At the r²SCAN level, Ti2V3Ru (P63/mmc) shows an E_above_hull of 32 meV/atom, a cohesive energy of 5.21 eV atom⁻¹, a DOS at the Fermi level of 0.51 per eV per atom, a bare electronic specific heat coefficient γ of 7.20 mJ/(mol K²) and a density ρ of 6.56 g/cm³. At the r²SCAN level, SrSc$_2$F$_8$ (C2/m) shows a vibrational contribution to the entropy at 50 K of 13 J/(mol K), a vibrational contribution to the entropy at 100 K of 56 J/(mol K), a vibrational contribution to the entropy at 200 K of 157 J/(mol K), a vibrational contribution to the entropy at 298 K of 242 J/(mol K), a vibrational contribution to the entropy at 600 K of 417 J/(mol K) and a vibrational contribution to the entropy at 1000 K of 553 J/(mol K).